Calculated properties

Pd2ZrTe3 (space group P21/m) by r²SCAN+rVV10 => exfoliation energy (E_exf) 26.5 meV/Å^2, energy cost per atom of exfoliating a layer 102 meV atom⁻¹, monolayer DOS at E_F 0.78 per eV per atom, monolayer work function 5.21 eV, monolayer thickness between outermost atomic centers 3.97 Å